{"formula": "Rb2SmHoTe4", "sg": "No. 10", "xc": "r2SCAN+rVV10", "electron density of states mass [m_e]": 1.1, "effective density of conduction states at 300 K [per cm³]": 2.7e+19, "distance to the next conduction band [eV]": 0.02, "hole mass [m_e]": 0.52, "hole density of states mass [m_e]": 1.0, "effective density of valence states at 300 K [per cm³]": 2.7e+19}
{"formula": "Rb3PrTb2Te6", "sg": "C2/m", "xc": "r2SCAN+rVV10", "electron density of states mass [m_e]": 1.3, "effective density of conduction states at 300 K [per cm³]": 3.8e+19, "distance to the next conduction band [eV]": 0.20, "hole mass [m_e]": 0.53, "hole density of states mass [m_e]": 1.0, "effective density of valence states at 300 K [per cm³]": 2.7e+19}